Calculated properties

[r2SCAN+U] LuV0.875Ni0.125O3 [Pnma], statistically disordered mixed crystal: site-averaged size of the atomic-sphere spin moment on vanadium = 1.42 μ_B, site-averaged size of the atomic-sphere spin moment on nickel = 1.67 μ_B
[r²SCAN] Sr0.75Ba0.25Gd2O4 [Pnma], statistically disordered mixed crystal: site-averaged size of the atomic-sphere spin moment on gadolinium = 6.84 μ_B
[r²SCAN] Co0.5Fe0.5Al [Pm-3m], random alloy: site-averaged size of the atomic-sphere spin moment on cobalt = 0.41 μ_B, site-averaged size of the atomic-sphere spin moment on iron = 1.63 μ_B